{"formula": "La₂MgPd₂", "sg": "P4/mbm", "case": "(100) surface plane, top layer half a layer of Mg, then Pd", "xc": "r2SCAN", "surface energy γ [J m⁻²]": 0.96}
{"formula": "LaNiZn", "sg": "P6̄2m", "case": "(202̄1) surface plane, ISPIN = 1", "xc": "r2SCAN", "surface energy γ [J m⁻²]": 1.03}
{"formula": "alpha-zirconium monosilicide", "sg": "Pnma", "case": "(211) surface plane", "xc": "PBEsol", "surface energy γ [J m⁻²]": 1.97}
{"formula": "AgPdAuF₆", "sg": "P4₂nm", "case": "(100) surface plane, top layer F, then 2 F", "xc": "r2SCAN", "surface energy γ [J m⁻²]": 0.44}
{"formula": "ZnTe", "sg": "P42/mnm", "case": "(100) surface, 7.4 Å film", "lab value": "ZnTe (F-43m): surface energy 0.56 J/m² ((110) face, fracture energy, fracture experiments)", "xc": "vdW-DF2", "remark": "doubtful: it includes the strain energy of another functional's geometry", "surface energy γ [J m⁻²]": 0.26}
{"formula": "chalcopyrite BeSnAs2", "sg": "I-42d", "case": "(213) surface", "xc": "r2SCAN+rVV10", "remark": "may be polar", "surface energy γ [J m⁻²]": 1.10}
{"formula": "Mg₄In₄Sn", "sg": "I4/mmm", "case": "(001) surface plane, 4.4 Å thick film", "xc": "PBEsol", "surface energy γ [J m⁻²]": 0.64}
{"formula": "LaWB₄", "sg": "Pbam", "case": "(100) surface plane", "xc": "PBEsol", "surface energy γ [J m⁻²]": 2.39}
{"formula": "Mg₂Cu₃Si", "sg": "P6₃/mmc", "case": "(101̄1) surface plane", "xc": "r2SCAN", "surface energy γ [J m⁻²]": 1.51}
{"formula": "Ca₄MnF₁₀", "sg": "R3̄m", "case": "(0001) surface plane, top layer F, then Ca, F, F, Ca, F and F", "xc": "r2SCAN+U", "surface energy γ [J m⁻²]": 0.48}
{"formula": "Y₄As₂O", "sg": "I4/mmm", "case": "(101) surface plane", "xc": "r2SCAN+rVV10", "surface energy γ [J m⁻²]": 0.84}
{"formula": "ordered BeSe₀.₅Te₀.₅", "sg": "I4̄2d", "case": "(110) surface plane, 5.7 Å thick film", "xc": "r2SCAN", "surface energy γ [J m⁻²]": 0.50}
{"formula": "Gd₃Co₂Ge₄", "sg": "C2/m", "case": "(010) surface plane, top layer Gd₃Co₂Ge₄, then Gd₃Co₂Ge₄", "xc": "r2SCAN", "surface energy γ [J m⁻²]": 1.45}
{"formula": "V₃GeC₂", "sg": "P6₃/mmc", "case": "(101̄2) surface plane", "xc": "r2SCAN", "surface energy γ [J m⁻²]": 1.77}
{"formula": "Ba₃Ge₄", "sg": "Immm", "case": "(010) surface plane, 12.4 Å thick film", "xc": "r2SCAN", "surface energy γ [J m⁻²]": 0.81}
{"formula": "Ti₂TaGe", "sg": "P4/mmm", "case": "(110) surface plane, 4.7 Å thick film", "xc": "r2SCAN", "surface energy γ [J m⁻²]": 1.94}
{"formula": "CaCu₄Sn₂", "sg": "I4/mcm", "case": "(110) surface plane", "xc": "r2SCAN", "surface energy γ [J m⁻²]": 1.02}
{"formula": "Zr₅Sn₃Se", "sg": "P6₃/mcm", "case": "(112̄2) surface plane, top layer Sn, then 2 Zr", "xc": "r2SCAN", "surface energy γ [J m⁻²]": 1.31}
{"formula": "Ag₂ZnGa", "sg": "Pmm2", "case": "(101) surface plane", "xc": "r2SCAN+rVV10", "surface energy γ [J m⁻²]": 0.97}
{"formula": "LaNiPb₃", "sg": "Cmmm", "case": "(010) surface plane, ISPIN = 1", "xc": "r2SCAN", "surface energy γ [J m⁻²]": 0.61}
{"formula": "cubic Laves phase TmIr₂", "case": "(100) surface plane, top layer half a layer of Tm, then 2 Ir", "xc": "r2SCAN", "surface energy γ [J m⁻²]": 2.17}
{"formula": "Sc3CoAs2", "sg": "Pnma", "case": "(102) surface, no spin", "xc": "r2SCAN", "surface energy γ [J m⁻²]": 1.47}
{"formula": "Na₂SnSe₃", "sg": "Cc", "case": "(010) surface plane", "xc": "r2SCAN+rVV10", "remark": "perhaps lowered by a distortion", "surface energy γ [J m⁻²]": 0.38}
{"formula": "Ca2PdAu", "sg": "P21/m", "case": "(010) surface, 8.9 Å film", "xc": "r2SCAN", "surface energy γ [J m⁻²]": 0.88}
{"formula": "Eu₃Ta₂O₈", "sg": "I4₁/a", "case": "(100) surface plane", "xc": "r2SCAN", "remark": "may be polar", "surface energy γ [J m⁻²]": 0.95}
{"formula": "WPt2Cu", "sg": "P4/mmm", "case": "(110) surface, 5.9 Å film", "xc": "EAM (force field)", "surface energy γ [J m⁻²]": 2.26}
{"formula": "BaYPd₂As₂", "sg": "P3̄m1", "case": "(101̄0) surface plane, top layer PdAs, then BaY", "xc": "r2SCAN", "surface energy γ [J m⁻²]": 1.06}
{"formula": "InSb (indium monoantimonide)", "case": "(331) surface plane", "xc": "r2SCAN", "surface energy γ [J m⁻²]": 0.58}
{"formula": "Sr₂MgSn", "sg": "Fm3̄m", "case": "(110) surface plane, 8.5 Å thick film", "xc": "rev-vdW-DF2", "remark": "doubtful: it includes the strain energy of another functional's geometry", "surface energy γ [J m⁻²]": 0.61}
{"formula": "BaNiF₄ (barium nickel tetrafluoride)", "sg": "Cmc2₁", "case": "(010) surface plane, 7.2 Å thick film", "xc": "PET-OMat-S (machine-learned potential)", "surface energy γ [J m⁻²]": 0.29}
{"formula": "Hf2TaNbGe2", "sg": "Immm", "case": "(001) surface, 7.3 Å film", "xc": "r2SCAN+SOC", "remark": "doubtful: it includes the strain energy of another functional's geometry", "surface energy γ [J m⁻²]": 1.79}
{"formula": "LiNbO2", "sg": "R3m", "case": "(11-20) surface, 8.7 Å film", "xc": "HSE06", "surface energy γ [J m⁻²]": 2.36}